At the r2SCAN+U level, Cs2CdNiF6 (space group No. 225) shows a shortest Ni–F bond length of 2.05 angstrom, a shortest Cd–F bond length of 2.27 angstrom and a shortest Cs–F bond length of 3.06 angstrom. According to mBJ, aluminum nitride (space group No. 160) has a hole eff. mass (directional harmonic avg.) of 0.828 mₑ. At the DFT (r2SCAN) level, ordered TiFeCoIn0.5Al0.5 (space group No. 115) shows an unscreened free-electron (Drude) plasma energy of 2.17 eV, a smallest eigenvalue of the unscreened plasma frequency tensor of 1.30 eV, a lowest plasmon energy of 15.33 eV, a solar energy absorption of an opaque layer of 45 %, a luminous transmittance T_lum for a 10 nm thin film of 21 % and a width of the photon-energy range with hyperbolic dispersion of 0.00 eV. At the DFT (r2SCAN) level, Y3Ga7 (space group No. 65) shows a ρ_calc of 6.221 g/cm3, an average nearest-neighbor distance of 2.930 angstrom, a unit-cell parameter a of 4.253 angstrom, a unit-cell parameter b of 21.98 angstrom, a cell parameter along the c axis of 4.311 angstrom and a mean first-shell distance ⟨R⟩ for the Ga site of 2.990 angstrom. At the DFT (r2SCAN) level, a VSi2/Si (001) stack, with Sn segregation shows an interface energy per unit area of 1.72 J m⁻². According to DFT (r2SCAN), a dilute solid solution of silicon in AlB2-type yttrium diboride (space group No. 191) (remark: it replaces B) has an E_sol at the solubility limit of 0.98 eV, a relaxation volume ΔV_rel of 9.1 Å³ per solute atom and a binding energy Eb of the most strongly bound adjacent solute–vacancy pair of -0.13 eV. At the PBEsol with spin–orbit coupling level, ThRuSi3 (space group I4mm) shows an unscreened plasma frequency of 3.6 eV, an RMS Fermi speed of 0.47 ×10⁶ m/s, a DOS at EF summed over both spin channels of 0.38 per eV per atom, an electron-phonon coupling strength of 0.38, a λtr of 0.37 and a phonon energy ħω where cumulative λtr(ω) reaches λtr/2 of 19 meV. At the PET-MAD-S 1.6+D3(BJ) (machine-learned potential) level, a sheet of Sn2S3Se (space group C2/m) (2 layers) shows a cleaving energy of 0.3 J m⁻². According to r2SCAN+rVV10, GeAsSe (space group No. 12) has a shortest Ge–Se bond length of 2.38 angstrom and a distance between nearest arsenic atoms of 2.48 angstrom. According to DFT (r2SCAN), Mg substituting for Zr in 1T-ZrTe2 (space group P-3m1) (1 in 9) (remark: doubtful: it includes the strain energy of another functional's geometry) has a substitution energy E_sub of 2.0 eV. At the DFT (r2SCAN) level, K2Cd3O4 (space group No. 15) shows a shortest Cd–O bond length of 2.15 angstrom and a shortest K–O bond length of 2.63 angstrom. At the r2SCAN+U level, Sr2Fe2O5 (space group No. 55) shows a number of electrons in occupied 3d states per Fe atom of 5.7, a VBM-referenced center of mass of the occupied Fe 3d partial DOS of -5.11 eV, a number of electrons in occupied 2p states per O atom of 5.2 and a VBM-referenced center of mass of the occupied O 2p partial DOS of -2.18 eV.